First-principles data

r2SCAN+rVV10 run on Tl3Np3PuSe8 (space group R-3m) finished: magnetic moment = 16.00 μB/formula unit
r2SCAN run on RuCo5 (space group P-62m) (remark: another spin order may be lower) finished: total spin moment per formula unit = 10.14 μB
rMS-RPBEl run on FePt6Ag (space group P4/mmm) finished: total magnetic moment = 4.57 μB per formula unit
r2SCAN+U run on KVO3 (space group C2/c) finished: magnetic moment per formula unit = 0.00 μB
r2SCAN run on WSiC2 (space group P63/mmc) finished: total magnetic moment = 0.00 μB per formula unit
r2SCAN run on NaZr3Nb6N6S6 (space group P-31m) finished: net magnetic moment = 0.00 μB per formula unit
r2SCAN run on CrAuAl2 (space group R3m) finished: net magnetic moment = 0.06 μB/formula unit
r2SCAN run on Cu3PSe4 (space group Pmn21) finished: net magnetic moment = 0.00 μB/formula unit
HSE06 run on Ba2TiO4 (space group I4/mmm) finished: magnetic moment = 0.00 μB/formula unit
PBEsol run on PdNi3 (space group Pmmm) (remark: another spin order may be lower) finished: total magnetic moment per formula unit = 2.27 μB
r2SCAN+rVV10 run on MgZn3TeS3 (space group Pmn21) finished: total spin moment = 0.00 μB/formula unit
PBE run on GdLuO3 (space group Pnma) finished: total magnetic moment per formula unit = 0.00 μB
r2SCAN run on NbIrSn (space group F-43m) finished: net moment = 0.00 μB/formula unit
PBE run on Hg3Te2Br2 (space group I213) finished: net moment = 0.00 μB/formula unit
r2SCAN run on Os2MnSb (space group Fm-3m) finished: magnetic moment = 0.00 μB/formula unit
HSEsol run on MgZn3Te4 (space group I-42m) finished: total magnetic moment per formula unit = 0.00 μB
PBEsol run on Mg2Co2CuO5 (space group Amm2) (remark: doubtful: it relaxed to a cell whose proportions differ from the given one's by over 8%; another spin order may be lower) finished: total magnetic moment = 3.69 μB/formula unit
N12 run on UAsTe (space group P4/nmm) finished: total magnetic moment per formula unit = 2.37 μB
PBE run on Y3Ni4Sn2Ge2 (space group Immm) finished: net magnetic moment = 0.00 μB per formula unit
BLYP run on CsOsBr6 (space group R-3m) (remark: another spin order may be lower) finished: magnetic moment = 3.00 μB/formula unit
r2SCAN run on La2FeAlSe6 (space group Fm-3m) (remark: another spin order may be lower) finished: magnetic moment = 4.17 μB/formula unit
HSE06 run on MnRuCl6 (space group C2/m) (remark: another spin order may be lower) finished: net moment per formula unit = 7.00 μB
r2SCAN run on TaGa2Ge2 (space group Pn-3m) finished: magnetic moment = 0.00 μB/formula unit
r2SCAN run on Cr2C (space group Pnnm) finished: total spin moment per formula unit = 0.00 μB
r2SCAN run on TiMo3N4 (space group P63mc) finished: net magnetic moment = 0.00 μB/formula unit
r2SCAN run on Zr4RhSi4 (space group C2/m) finished: magnetic moment per formula unit = 0.00 μB
r2SCAN run on Y4AgGa3 (space group P-1) (remark: the magnetic order is undecided) finished: net magnetic moment per formula unit = 0.94 μB
PBE run on MnFeIrPt (space group P4mm) finished: net moment = 0.00 μB per formula unit
HSE06 run on CdMnCl4 (space group C2/m) (remark: another spin order may be lower) finished: net moment = 5.00 μB per formula unit
revPBE run on Ti6GaPb (space group Pm-3) finished: magnetic moment per formula unit = 0.37 μB
PBE+U run on TlFeHfF7 (space group Cmcm) (remark: another spin order may be lower) finished: net moment = 4.0 μB/formula unit
r2SCAN run on In2W2O7 (space group Pbam) finished: total magnetic moment = 0.00 μB per formula unit